| Formula | Symmetry | System | Theory | Remark | Result |
|---|---|---|---|---|---|
| TaRuAu | I4mm, No. 107 | - | MGGAC | - | theoretical bandgap energy 0.00 eV |
| CuMg₂As₂O₈ | P-1, No. 2 | - | rev-vdW-DF2+U | - | highest spin magnetic moment among all atomic sites 0.703 Bohr magnetons |
| SrCoRhO₆ | P1, No. 1 | - | r2SCAN+U | - | rate of change of the band gap with pressure -9.2 meV/GPa; theoretical hydrostatic deformation potential of the gap (dE_g/dlnV) 0.95 eV; theoretical volume deformation potential of the minimum direct band gap 0.95 eV; logarithmic volume derivative of the magnetic moment 0.27; bulk modulus B 103 GPa |
| VSiO(PO₄)₂ | P4/ncc, No. 130 | - | r2SCAN+U | - | V-projected mean phonon frequency 346 cm⁻¹; Si-projected mean phonon frequency 602 cm⁻¹; P-projected mean phonon frequency 654 cm⁻¹; O-projected mean phonon frequency 534 cm⁻¹ |
| VS₂ | Pa-3, No. 205 | - | DFT-PBEsol | - | lowest zone-centre optic mode frequency (negative when imaginary) -108.9 cm⁻¹ |
| Mg₂ZnIn₃ | Cm, No. 8 | - | DFT-r2SCAN | - | stiffness coefficient c46 -3.4 GPa |
| beta-PbO₂ | P4₂/mnm, No. 136 | (110) plane strained biaxially by +1.5%, remaining dimensions unchanged | DFT-PBEsol | - | lowest zone-centre optic mode frequency (negative when imaginary) 50.74 cm⁻¹ |
| Al₂O₃ | - | sodium diffusing interstitially, θ-phase, 1+ charge state | RPA+ on r2SCAN's orbitals | this method missed its lab check | Em along [0 1 0] 0.40 eV |
| BaPr₂In₂O₇ | P4₂/mnm, No. 136 | at 300 kelvin | DFT-r2SCAN | - | lattice thermal conductivity (kL) 2.8 W/m·K; isotopically pure lattice thermal conductivity 2.9 W/m·K; lattice thermal conductivity at a crystallite size of 100 nm 2.2 W/m·K; thermal diffusivity of the lattice 1.2 mm²/s; constant-volume volumetric heat capacity ρc_v 2.31 MJ/(m³ K); anharmonic linewidth/frequency (heat-capacity-weighted, %) 3.6 |
| YPt2In3 | P6/mmm | - | DFT-r2SCAN | - | width of the hyperbolic frequency range 0.00 eV; average interband dielectric loss factor ε″ over the 800–2500 nm band 21 |
| BaLaNiSe3 | Cmcm | - | r2SCAN+rVV10 shifted to the HSE06 gap | - | static refractive index n(0) 2.61; electronic dielectric constant 6.79; refractive index at a wavelength of 589 nm 2.38; birefringence Δn at long wavelengths 0.160; birefringence at a wavelength of 589 nm 0.618; direct absorption edge (α = 1 μm⁻¹) 1.71 eV |
| Hf2TeO6 | P21/c | - | r2SCAN+rVV10 | - | density 8.60 g/cm^3; energy relative to competing phases 24 meV atom⁻¹; cohesive energy (E_coh) 6.60 eV per atom |